Simulation summary

WMo2Si6 (C222) by r²SCAN → bulk elastic modulus 228 GPa
Sr2Ir4InGe3 (P-4m2, No. 115) by r²SCAN → interband imaginary permittivity ε″ at 3 eV 8.8, interband imaginary permittivity ε″ at 5 eV 5.8
SiAs (R3m, No. 160) by DFT-LDA → elastic tensor component C33 28.48 GPa, elastic tensor component C44 14.91 GPa, isotropic Poisson ratio (VRH) 0.212
Zr2CuP (P21/m, No. 11) by r²SCAN → elastic stiffness constant C11 285 GPa, elastic stiffness constant C12 96.0 GPa, elastic stiffness constant C13 85.6 GPa, elastic stiffness constant C22 263 GPa, elastic stiffness constant C23 115 GPa, elastic stiffness constant C33 235 GPa
CdSiP2 (I-42d, No. 122), temperature: 300, bands: hse06, carriers: holes, doping: 19 by strained cells' levels (r²SCAN, without spin-orbit coupling) → valence-band deformation potential 1.0 eV
Ba2PdPt3Sb4 (P-4m2) by r²SCAN → barium 5p occupation number per atom 6.0, occupied Ba 5p band center relative to the Fermi level -13.47 eV, palladium 4d occupation number per atom 9.4, occupied Pd 4d band center relative to the Fermi level -2.93 eV, platinum 5d occupation number per atom 9.2, occupied Pt 5d band center relative to the Fermi level -3.44 eV
Sr(NH3)2Br2 (C2/m, No. 12) by r²SCAN+rVV10 → nitrogen 2p occupation number per atom 4.4, occupied N 2p band center relative to the valence band maximum -3.94 eV, hydrogen 1s occupation number per atom 0.5, occupied H 1s band center relative to the valence band maximum -5.60 eV, bromine 4p occupation number per atom 5.7, occupied Br 4p band center relative to the valence band maximum -0.65 eV
BaGeTeO6 (P-6c2, No. 188), oxygen vacancy by DD-RSH-CAM (remark: further charges may be stable) → (+2/+1) CTL above the VBM 3.71 eV, (+2/+1) CTL below the CBM 3.26 eV, (+1/0) CTL above the VBM 3.83 eV, (+1/0) CTL below the CBM 3.14 eV